DFT results

VP3O9 (P212121) | r²SCAN+U shifted to the HSE06 gap | n(0) 1.66 | optical permittivity ε_opt 2.75 | refractive index at 589 nm 1.68 | optical birefringence (λ → ∞) 0.027 | Δn at 589 nm 0.031 | Abbe number V_d 53
InNbTeO5(TeO3) (Pca21) | r²SCAN shifted to the HSE06 gap | n(0) 2.16 | optical permittivity ε_opt 4.65 | refractive index at 589 nm 2.22 | optical birefringence (λ → ∞) 0.098 | Δn at 589 nm 0.107 | Abbe number V_d 26
YbRe3O12 (P6_3/m) | r²SCAN shifted to the HSE06 gap | n(0) 1.78 | optical permittivity ε_opt 3.18 | refractive index at 589 nm 1.81 | optical birefringence (λ → ∞) 0.023 | Δn at 589 nm 0.023 | Abbe number V_d 52
Cs2Mg2BiSb (P4mm) | r²SCAN+rVV10 shifted to the HSE06 gap | n(0) 2.81 | optical permittivity ε_opt 7.87 | refractive index at 589 nm 3.40 | optical birefringence (λ → ∞) 0.128 | Δn at 589 nm 0.231 | direct-transition absorption onset at α = 1 × 10⁴ cm⁻¹ 1.73 eV
Sr3CdIrO6 (R-3c) | r²SCAN shifted to the HSE06 gap | n(0) 2.46 | optical permittivity ε_opt 6.08 | optical birefringence (λ → ∞) 0.565 | Δn at 589 nm 1.331 | direct-transition absorption onset at α = 1 × 10⁴ cm⁻¹ 1.45 eV | calculated absorption onset relative to the band gap 0.17 eV
AgNi(SO4)F (P-1) | r²SCAN+U shifted to the HSE06 gap | n(0) 1.73 | optical permittivity ε_opt 2.99 | refractive index at 589 nm 1.75 | optical birefringence (λ → ∞) 0.025 | Δn at 589 nm 0.028 | Abbe number V_d 59
BiMoO4Cl (C2/m) | r²SCAN shifted to the HSE06 gap | n(0) 2.09 | optical permittivity ε_opt 4.38 | refractive index at 589 nm 2.16 | optical birefringence (λ → ∞) 0.133 | Δn at 589 nm 0.149 | Abbe number V_d 22
TlNbO(P2O7) (P21/c) | r²SCAN shifted to the HSE06 gap | n(0) 1.81 | optical permittivity ε_opt 3.29 | refractive index at 589 nm 1.85 | optical birefringence (λ → ∞) 0.074 | Δn at 589 nm 0.079 | Abbe number V_d 29